DFT results

DFT (r2SCAN) predicts that orthorhombic Cu3S2TaTe2 [Cmm2] has a unit cell volume of 376.6 Å³ and a number of formula units Z of 2.
HISS+SOC gives tetragonal Li2O4SbTl [I-42m] a cell volume of 228.2 Å³, a number of atoms in the cell of 16 and a volume per atom of 14.26 Å³.
r²SCAN+D3(BJ) predicts that Re2S3Se [P-1] has a unit cell volume of 228.2 Å³ and a number of formula units Z of 2.
DFT (PBEsol) gives rhombohedral CoNi3PdPt [R3m] a cell volume V (hexagonal axes, 18 atoms) of 215.2 Å³.
r²SCAN+SOC gives rhombohedral AlAsGa3P3 [R3m] a cell volume V (hexagonal axes) of 501.8 Å³ and a number of atoms in the cell of 24.
DFT (PBEsol) predicts that orthorhombic HgS2Se2Zn3 [Amm2] has a cell volume of 355.0 Å³, a number of atoms in the cell of 16 and a volume per atom of 22.19 Å³.
DFT (r2SCAN) predicts that triclinic Ba9Nb10O30 [P-1] has a unit cell volume of 679.6 Å³ and a number of formula units Z of 1.
DFT (r2SCAN) gives RbBiGeS4 [P21/c] a unit-cell volume of 791.3 Å³ and a number of atoms in the cell of 28.
MACE-MPA-0 (machine-learned potential) gives Ti3FeAl4 [P4/mmm] a cell volume of 120.4 Å³ and a number of formula units Z of 1.
DFT (r2SCAN) predicts that orthorhombic BCaNiPt3 [Cmmm] has a conventional cell volume of 369.1 Å³ and a number of formula units Z of 4.
EAM (force field) predicts that Fe2Pt3Ni [P2/m] has a volume of the conventional unit cell (6 atoms) of 76.51 Å³.
DFT (PBEsol) gives rhombohedral Ir3PdYb2 [R-3m] (remark: doubtful: two programs disagree under PBEsol) a unit cell volume (hexagonal axes, Z = 3) of 315.7 Å³ and a volume per atom of 17.54 Å³.
DFT (r2SCAN) predicts that orthorhombic GeO4Sn [Cmmm] has a cell volume V of 128.0 Å³, a number of formula units Z of 2 and a volume per atom of 10.67 Å³.
hybrid DFT (HSE06) predicts that HfZr2Ru4Ge2Si2 [Immm] has a cell volume V of 346.8 Å³ and a number of atoms in the cell of 22.
DFT (PBEsol) gives orthorhombic Ni3Te2 [Cmcm] a unit-cell volume of 318.6 Å³, a number of atoms in the cell of 20 and a volume per atom of 15.93 Å³.
HSE12 gives orthorhombic HfMgPd2 [Cmmm] a conventional cell volume (Z = 2) of 140.4 Å³.
DFT (PBEsol) gives trigonal Al4Fe3Mn2 [P-3m1] a conventional cell volume of 106.6 Å³, a number of atoms in the cell of 9 and a volume per atom of 11.84 Å³.
optB88-vdW gives orthorhombic CoMoRhTa [Fmmm] a cell volume V of 462.1 Å³ and a number of formula units Z of 8.
DFT (r2SCAN) predicts that monoclinic AlMo3W2 [Pm] has a unit cell volume (Z = 1) of 93.71 Å³.
r²SCAN+rVV10 gives GaSe [P-6m2] a unit cell volume of 196.2 Å³ and a number of formula units Z of 4.
DFT (r2SCAN) predicts that Hf3Co2Ga3 [P-62m] has a unit-cell volume of 128.9 Å³ and a number of formula units Z of 1.
DFT (r2SCAN) gives tetragonal FGdO [P4/nmm] a cell volume V (Z = 2) of 73.49 Å³.
DFT (r2SCAN) predicts that A15 GaV3 has a unit cell volume (8 atoms) of 107.4 Å³.
DFT (r2SCAN) gives trigonal CoCuSn2 [P-3m1] a conventional cell volume of 70.26 Å³, a number of formula units Z of 1 and a volume per atom of 17.56 Å³.
PET-OMat-S (machine-learned potential) predicts that monoclinic Cd12SSe9Te2 [Cm] has a volume of the unit cell of 1467 Å³ and a number of formula units Z of 2.
r²SCAN+rVV10 gives rhombohedral NdTe8W6 [R-3] a unit-cell volume (hexagonal axes) of 1124 Å³ and a number of atoms in the cell of 45.
DFT (r2SCAN) gives tetragonal Pt4Rh5Ti4 [I4/m] a unit cell volume (Z = 2) of 380.6 Å³.
MACE-MPA-0 (machine-learned potential) gives AuAgCd2 [Pmm2] a conventional cell volume of 77.89 Å³ and a number of atoms in the cell of 4.
DFT (r2SCAN) predicts that tetragonal AsCsSr [P4/nmm] has a cell volume V (Z = 2) of 249.0 Å³.
DFT (r2SCAN) predicts that CuTiVS4 [Pmma] has a unit cell volume of 490.3 Å³ and a number of atoms in the cell of 28.
DFT (r2SCAN) gives orthorhombic O6RbSbTe [Imma] a cell volume (36 atoms) of 527.4 Å³ and a volume per atom of 14.65 Å³.
rev-vdW-DF2 predicts that hexagonal GeHfNi6 [P-6m2] has a unit cell volume (8 atoms) of 96.31 Å³.